According to SevenNet-0 (machine-learned potential), CaOsO4 (I41/a, #88) has a lowest optical phonon at the zone centre (negative if imaginary) of 89.90 cm⁻¹. According to HSE06, the point defect Zr_Y in YZn3N3 (P63/mmc, #194) has a transition level above valence band (+1/0) of 1.84 eV and a transition level below conduction band (+1/0) of 0.00 eV. According to HSE06 + SOC, electron transport in BaAgF5 (P-1, #2) (remark: The electrons are so heavy that they may hop rather than move in bands, which the calculation assumes) has a highest power factor over relaxation time (300 K) of 5.6 ×10¹⁰ W/(m K² s), a highest power factor over relaxation time (600 K) of 4.9 ×10¹⁰ W/(m K² s) and a highest power factor over relaxation time (900 K) of 4.1 ×10¹⁰ W/(m K² s). At the r²SCAN+rVV10 level, 1L zirconium triselenide in contact with platinum(111) (remark: the sheet didn't stay whole) shows a unrelaxed work of separation of 1.78 J/m², a spacing of 2.42 Å, a work function of the contact of 5.80 eV and a change of vacuum level on adding the sheet of -0.826 eV. According to r²SCAN, Y4Ni3Sn (Pmm2, #25) has a bulk modulus of 74 GPa. According to r²SCAN, AgZn2AlO4 (I-42m, #121) has a bulk modulus of 140 GPa. At the r²SCAN+rVV10 with HSE06 band edges level, tetragonal indium(001)/orthorhombic YCuS2(100) (remark: this method failed a lab check: a barrier's change between two metals on one substrate) shows an electron barrier of 0.70 eV and a hole barrier of 1.95 eV. According to r²SCAN, Ca2Al3O5(OH)3 (Cmce, #64) has a mean phonon frequency (Ca) of 214 cm-1, a mean phonon frequency (Al) of 479 cm-1, a mean phonon frequency (O) of 454 cm-1 and a mean phonon frequency (H) of 1640 cm-1. At the r²SCAN+rVV10 level, RhRuTe6 (P-1) shows an electrons per atom (filled shells, Rh 4d) of 8.3, a band centre from the Fermi level (filled shells, Rh 4d) of -3.03 eV, an electrons per atom (filled shells, Ru 4d) of 7.5, a band centre from the Fermi level (filled shells, Ru 4d) of -2.41 eV, an electrons per atom (filled shells, Te 5s) of 1.9 and a band centre from the Fermi level (filled shells, Te 5s) of -11.61 eV. According to r²SCAN+rVV10, Tl2MnGeTe4 (I-42m) (remark: may be too low, without LO-TO splitting) has a highest phonon frequency of 229 cm-1. At the r²SCAN+rVV10 level, FrCdAuS2 (Cmme) shows a mean electron effective mass of 0.45 m_e. At the r²SCAN+rVV10 level, the monoclinic Sr2Ru3O10(100)/cubic aluminum arsenide (110) interface (remark: this method failed a lab check: work of separation) shows a work of separation of 2.00 J/m².